Calculated properties

Compound	Space group	Theory	Result
niobium iron antimonide half-Heusler	-	LDA	cell volume V (Z = 4) 200.0 Å³
SnSe	F-43m	rev-vdW-DF2	cell volume V 304.9 Å³; number of atoms in the cell 8; volume per atom 38.11 Å³
Sr2Au2PAs	P-6m2	PBEsol+D3	cell volume V (6 atoms) 137.1 Å³
KAsF6	Fm-3m	r2SCAN	cell volume V 668.5 Å³; number of atoms in the cell 32
Ga3PAs2	Imm2	PET-OMat-S (machine-learned potential)	cell volume V (Z = 2) 273.4 Å³
IrCo5Ag2	Amm2	r2SCAN	cell volume V 209.5 Å³; number of formula units Z 2
La12BiNb3O28	Pm	HSE06	cell volume V (Z = 1) 669.7 Å³
Ag2P2O7	C2/m	MACE-MPA-0 (machine-learned potential)	cell volume V 302.5 Å³; number of formula units Z 2; volume per atom 13.75 Å³
Co2SiP	P2_1/m	r2SCAN	cell volume V (Z = 2) 90.88 Å³; volume per atom 11.36 Å³
ZrIrAs	P6_3mc	r2SCAN	cell volume V (Z = 8) 452.6 Å³
HoIr	Pm-3m	HSE06	cell volume V 38.78 Å³; number of formula units Z 1; volume per atom 19.39 Å³
Sc31ZrAg32	Im-3m	r2SCAN	cell volume V 2552 Å³; number of formula units Z 2